Calculated properties

crystal & space group & functional & remark & total spin moment [μB/formula unit] \\
\hline
tetragonal VFe2 & I4/mmm, no. 139 & r2SCAN & doubtful & 3.39 \\